Simulation summary

We ran PET-OMAD-S (machine-learned potential) on TiSi3O8 [C2/m] and found that its min. optical phonon freq. at Γ (imag. as negative) is 150.6 cm⁻¹, its average linear thermal expansion coefficient at 300 K is 4.784 10⁻⁶/K, its macroscopic Grüneisen parameter at 300 K is 1.231, its heat capacity at constant pressure (300 K) is 187.6 J/(mol K) and its entropy S at T = 298.15 K is 125.0 J/(mol K).
We ran PBEsol+DMFT on a slab model of the (001) surface of NiCu (about 12 Å thick, with Ag for the outermost Cu) and found that its Sommerfeld parameter γ is 25.48 mJ/(mol K²).
We ran r²SCAN+U on CsNpI6 [R-3m] and found that its E_hull is 113 meV/atom, its total density of states (TDOS) at EF is 0.43 per eV per atom, its band-structure Sommerfeld coefficient γ_band is 8.16 mJ/(mol K²), its ρ_calc is 4.81 g/cm^3 and its DOS at the Fermi level (SOC included) is 0.59 per eV per atom.
We ran PBEsol+DMFT on Ni3N [P-6m2] (on the lattice of Mn3N) and found that its Sommerfeld parameter γ is 23.460 mJ/(mol K²).